First-principles data

Calculations on RbHf6(CN2)2F21 [C2/m, no. 12] with r2SCANh yield a clamped-ion dielectric permittivity ε(∞) of 2.41, a min ω_opt(Γ) of 18 cm-1 and a maximum phonon frequency ω_max at Γ (with NAC) of 2314 cm-1.

Calculations on Sr3Ge2N2 [P21/m, no. 11] with HSE06+SOC yield a S_undoped(300 K) with DOS scattering of -5 μV/K, a S_undoped(600 K) with DOS scattering of -11 μV/K and a S_undoped(900 K) with DOS scattering of -17 μV/K.

With r2SCAN+rVV10, we obtain for Mg10Sb2Te7 [R-3m] a formation energy per atom of -0.84 eV/atom.

Calculations on KLiFe2Si4O12 [C2/m, no. 12] with r2SCAN+U yield a shear modulus of 34 GPa and an elastic modulus (E) of 89 GPa.

Calculations on Zr3Cu2AuAl3 [P-62m] with r²SCAN yield a formation energy per atom of -0.54 eV/atom.

Calculations on Sn2PTe [R-3m, no. 166] with r2SCAN+rVV10 yield an EFG tensor eigenvalue Vzz for Sn of 1.48 ×10²¹ V/m², an asymmetry parameter of the electric field gradient at Sn of 0.00, an EFG tensor eigenvalue Vzz for P of -1.04 ×10²¹ V/m², an asymmetry parameter of the electric field gradient at P of 0.00, an EFG tensor eigenvalue Vzz for Te of 13.2 ×10²¹ V/m² and an asymmetry parameter of the electric field gradient at Te of 0.00.

With HSE06, we obtain for monoclinic K2SnCl6 (011) (outermost layer KCl, subsurface 4 Cl, from the bulk band edges) a surface ionization potential of 8.06 eV.

Calculations on Zr12AuAl3 [P4/mmm, no. 123] with r²SCAN yield a reflectivity at 450 nm of 56 %, a reflectivity at 550 nm of 56 %, a reflectivity at 633 nm of 58 % and a reflectivity at 650 nm of 59 %.

With r2SCAN+rVV10 with HSE06 band edges, we obtain for an arsenic vacancy in Ca3AsCl3 [Pm-3m, no. 221] (remark: further charges may be stable) a zero-phonon line energy E_ZPL for capture of an electron by the defect with charge +2 of 2.24 eV, an E_rel (e⁻ capture at q = +2) of 0.45 eV, an average phonon energy for electron capture in charge state +2 of 29 meV, a S (Huang–Rhys, lower bound) for e⁻ capture at q = +2 of 15.4, a classical ΔEb for nonradiative electron capture at charge +2 of 1.79 eV and a PL band maximum ħω_max for radiative capture of a CBM electron in charge state +2 of 1.79 eV.

With LDA, we obtain for stannite Cu2HgSnTe4 (remark: without LO-TO splitting) an ω_max(Γ) of 189 cm-1.

With r²SCAN, we obtain for Tb2FeC4 [Ibam] a mean Tb on-site force constant of 175 N/m, a mean Fe on-site force constant of 313 N/m and a mean C on-site force constant of 333 N/m.

With r²SCAN, we obtain for the complex formed by silicon on the arsenic site and an arsenic vacancy in zinc-blende BAs (remark: Si_As–v_As(+1) can rearrange into a lower defect; Si_As–v_As(0) can rearrange into a lower defect; at or just beyond a band edge in HSE06) a charge-state transition level (+/0) referenced to the VBM of -0.35 eV.

Calculations on the (311) surface of γ-Ge3N4 [Fd-3m] with r²SCAN (remark: may be polar) yield a surface energy σ of 2.21 J/m2.

With r²SCAN, we obtain for Zr5NbRh4 [P4/mmm, no. 123] a zirconium 4d occupation number per atom of 2.9, a normalized first moment of the occupied Zr 4d projected density of states about EF of -2.61 eV, a niobium 4d occupation number per atom of 4.4, a normalized first moment of the occupied Nb 4d projected density of states about EF of -1.47 eV, a rhodium 4d occupation number per atom of 8.3 and a normalized first moment of the occupied Rh 4d projected density of states about EF of -3.20 eV.

Calculations on V2W5Cr [Pbam, no. 55] with r²SCAN yield a Drude plasma frequency of 5.48 eV, a root mean square (RMS) electron velocity on the Fermi surface of 6.71 ×10⁵ m/s, an interconnect figure of merit ρλ of 12.2 ×10⁻¹⁶ Ω m², a ħω_p,min of 4.97 eV, a maximum plasma energy ħω_p of 5.74 eV and a product of resistivity and electron mean free path along the most favourable axis of 11.2 ×10⁻¹⁶ Ω m².

Calculations on FeRhAs [P21/m, no. 11] with r2SCAN+SOC yield a Rh orbital moment for magnetization along the b axis of 0.006 μ_B.

Calculations on Ta3NbPt [Cm, no. 8] with optB88-vdW (remark: doubtful: it includes the strain energy of another functional's geometry) yield a formation energy per atom of -0.21 eV/atom.

With r2SCAN+rVV10, we obtain for Ba10Bi4O3 [I4/mmm, no. 139] an average Bader volume of Ba of 29.3 Å^3, an average Bader volume of Bi of 58.3 Å^3 and an average Bader volume of O of 16.3 Å^3.

With r²SCAN, we obtain for Sr4Sb2O9 [P21/c, no. 14] a formation energy per atom of -2.53 eV/atom.

With r2SCAN+U+rVV10, we obtain for BaFe2Cl8 [C2/c] a hole effective mass at 6° from the normal to the ab plane of 2.3 m₀ and a mh* along b of 12 m₀.

With r²SCAN, we obtain for BaAl2S2Se2 [Cccm, no. 66] a hole effective mass mh* harmonically averaged over directions of 0.760 m₀.

With r²SCAN, we obtain for Cs4Mg3CdF12 [R-3m, no. 166] an energy above the convex hull of 0.0 meV atom⁻¹, a cohesive energy Ec of 4.29 eV/atom and a volumetric mass density of 4.72 g/cc.

With PBEsol, we obtain for Mg4HgZnO6 [P-3m1, no. 164] a volume per atom of 10.2 Å³ per atom.

With r²SCAN, we obtain for LuInO3 [P63cm, no. 185] a Fröhlich polaron constant α of conduction electrons of 1.45, a conduction-band polaron binding energy of 93 meV, a polaronic electron mass of 0.46 m₀, a Frohlich coupling strength for holes of 4.67, a polaronic binding energy of a hole of 314 meV and a mean longitudinal optical phonon energy of 63 meV.